Computed values

Crystal  Symmetry  Method  Result
TiRh6In5 intermetallic  Cmmm  r2SCAN  ⟨V_Bader⟩(Ti) 9.7 Å^3; ⟨V_Bader⟩(Rh) 18.2 Å^3; ⟨V_Bader⟩(In) 15.0 Å^3
GdAl  Pbcm  r2SCAN  ⟨V_Bader⟩(Gd) 21.6 Å^3; ⟨V_Bader⟩(Al) 26.8 Å^3
orthorhombic lanthanum ytterbium oxide  Pnma  r2SCAN  ⟨V_Bader⟩(La) 18.8 Å^3; ⟨V_Bader⟩(Yb) 11.9 Å^3; ⟨V_Bader⟩(O) 14.4 Å^3
titanium vanadium oxide (Ti2VO6)  Pnnm  r²SCAN+U  ⟨V_Bader⟩(Ti) 6.9 Å^3; ⟨V_Bader⟩(V) 6.8 Å^3; ⟨V_Bader⟩(O) 12.8 Å^3
Tl2YNpCl8  P2/m  r²SCAN+U  ⟨V_Bader⟩(Tl) 33.1 Å^3; ⟨V_Bader⟩(Y) 14.2 Å^3; ⟨V_Bader⟩(Np) 21.7 Å^3; ⟨V_Bader⟩(Cl) 35.6 Å^3
TaRh2 intermetallic  C2/m  r2SCAN  ⟨V_Bader⟩(Ta) 12.7 Å^3; ⟨V_Bader⟩(Rh) 16.2 Å^3
lanthanum bismuth ruthenium oxide (LaBi2RuO8)  Cmmm  r2SCAN  ⟨V_Bader⟩(La) 19.0 Å^3; ⟨V_Bader⟩(Bi) 17.7 Å^3; ⟨V_Bader⟩(Ru) 9.4 Å^3; ⟨V_Bader⟩(O) 15.0 Å^3
Ba2Sr2Sb2S  I4/mmm  r²SCAN+rVV10  ⟨V_Bader⟩(Ba) 33.9 Å^3; ⟨V_Bader⟩(Sr) 20.2 Å^3; ⟨V_Bader⟩(Sb) 66.4 Å^3; ⟨V_Bader⟩(S) 29.8 Å^3
green phase Lu211  -  r²SCAN+U  ⟨V_Bader⟩(Ba) 22.1 Å^3; ⟨V_Bader⟩(Lu) 11.5 Å^3; ⟨V_Bader⟩(Cu) 9.6 Å^3; ⟨V_Bader⟩(O) 12.7 Å^3
lanthanum platinum silicide (LaPtSi)  P-6m2  r2SCAN  ⟨V_Bader⟩(La) 21.6 Å^3; ⟨V_Bader⟩(Pt) 27.5 Å^3; ⟨V_Bader⟩(Si) 18.3 Å^3
tin molybdenum oxide (Sn2MoO6)  P321  r²SCAN+U  ⟨V_Bader⟩(Sn) 10.1 Å^3; ⟨V_Bader⟩(Mo) 10.3 Å^3; ⟨V_Bader⟩(O) 12.6 Å^3
Er5Tl3  P63/mcm  r2SCAN  ⟨V_Bader⟩(Er) 21.3 Å^3; ⟨V_Bader⟩(Tl) 39.1 Å^3
Li4MgGe2S7  Cc  r2SCAN  ⟨V_Bader⟩(Li) 3.7 Å^3; ⟨V_Bader⟩(Mg) 6.5 Å^3; ⟨V_Bader⟩(Ge) 12.9 Å^3; ⟨V_Bader⟩(S) 34.5 Å^3
Y2ScZr intermetallic  Amm2  r2SCAN  ⟨V_Bader⟩(Y) 23.1 Å^3; ⟨V_Bader⟩(Sc) 23.7 Å^3; ⟨V_Bader⟩(Zr) 44.0 Å^3
Y3CmV4O16  C222  r2SCAN  ⟨V_Bader⟩(Y) 12.1 Å^3; mean Bader volume per curium atom 16.1 Å^3; ⟨V_Bader⟩(V) 7.4 Å^3; ⟨V_Bader⟩(O) 15.2 Å^3
LaY9In2 intermetallic  P4/mmm  r2SCAN  ⟨V_Bader⟩(La) 38.0 Å^3; ⟨V_Bader⟩(Y) 26.6 Å^3; ⟨V_Bader⟩(In) 45.5 Å^3
PuI3  Cmcm  r²SCAN+rVV10  ⟨V_Bader⟩(Pu) 22.2 Å^3; ⟨V_Bader⟩(I) 42.5 Å^3
calcium palladium phosphide (Ca2Pd3P4)  I4/mmm  r2SCAN  ⟨V_Bader⟩(Ca) 13.2 Å^3; ⟨V_Bader⟩(Pd) 17.9 Å^3; ⟨V_Bader⟩(P) 20.8 Å^3
lanthanum terbium chromium oxide (LaTb3Cr4O12)  Pm  r²SCAN+U  ⟨V_Bader⟩(La) 16.7 Å^3; ⟨V_Bader⟩(Tb) 13.3 Å^3; ⟨V_Bader⟩(Cr) 7.4 Å^3; ⟨V_Bader⟩(O) 11.5 Å^3
SiP4H8  P21/c  r²SCAN+rVV10  ⟨V_Bader⟩(Si) 9.3 Å^3; ⟨V_Bader⟩(P) 25.0 Å^3; ⟨V_Bader⟩(H) 10.0 Å^3
titanium vanadium sulfide (Ti2VS6)  P-1  r²SCAN+rVV10  ⟨V_Bader⟩(Ti) 8.6 Å^3; ⟨V_Bader⟩(V) 8.8 Å^3; ⟨V_Bader⟩(S) 23.9 Å^3
Ca2Cu7Ga intermetallic  P-4m2  r2SCAN  ⟨V_Bader⟩(Ca) 13.5 Å^3; ⟨V_Bader⟩(Cu) 17.0 Å^3; ⟨V_Bader⟩(Ga) 17.7 Å^3
GaOF  P41212  r2SCAN  ⟨V_Bader⟩(Ga) 7.4 Å^3; ⟨V_Bader⟩(O) 13.3 Å^3; ⟨V_Bader⟩(F) 12.7 Å^3
barium lanthanum molybdenum oxide (Ba3La2MoO9)  P-3m1  r2SCAN  ⟨V_Bader⟩(Ba) 25.7 Å^3; ⟨V_Bader⟩(La) 17.6 Å^3; ⟨V_Bader⟩(Mo) 8.3 Å^3; ⟨V_Bader⟩(O) 15.4 Å^3
lead yttrium plutonium oxide (PbYPuO6)  P-31c  r²SCAN+U  ⟨V_Bader⟩(Pb) 22.4 Å^3; ⟨V_Bader⟩(Y) 13.1 Å^3; ⟨V_Bader⟩(Pu) 13.2 Å^3; ⟨V_Bader⟩(O) 16.0 Å^3
Rh2Al8Si  C2/m  r2SCAN  ⟨V_Bader⟩(Rh) 33.1 Å^3; ⟨V_Bader⟩(Si) 25.7 Å^3
La2RuIr3Ga4  P-4m2  r2SCAN  ⟨V_Bader⟩(La) 20.7 Å^3; ⟨V_Bader⟩(Ru) 19.3 Å^3; ⟨V_Bader⟩(Ir) 24.6 Å^3; ⟨V_Bader⟩(Ga) 13.8 Å^3
bismuth scandium telluride (BiSc4Te3)  I4/mmm  r²SCAN+rVV10  ⟨V_Bader⟩(Bi) 39.8 Å^3; ⟨V_Bader⟩(Sc) 12.6 Å^3; ⟨V_Bader⟩(Te) 38.1 Å^3
BaAu9Bi2  R-3m  r2SCAN  ⟨V_Bader⟩(Ba) 24.2 Å^3; ⟨V_Bader⟩(Au) 20.8 Å^3; ⟨V_Bader⟩(Bi) 25.6 Å^3
CaIrIn4 intermetallic  Pmma  r2SCAN  ⟨V_Bader⟩(Ca) 15.3 Å^3; ⟨V_Bader⟩(Ir) 24.9 Å^3; ⟨V_Bader⟩(In) 24.7 Å^3
C8H34Al2N6O16P4  P-1  r²SCAN+rVV10  ⟨V_Bader⟩(N) 13.6 Å^3; ⟨V_Bader⟩(H) 4.2 Å^3; ⟨V_Bader⟩(Al) 3.5 Å^3; ⟨V_Bader⟩(C) 8.1 Å^3; ⟨V_Bader⟩(P) 2.8 Å^3; ⟨V_Bader⟩(O) 17.7 Å^3
RuPd4Zn5  Pmmm  r2SCAN  ⟨V_Bader⟩(Ru) 16.6 Å^3; ⟨V_Bader⟩(Pd) 16.5 Å^3; ⟨V_Bader⟩(Zn) 11.1 Å^3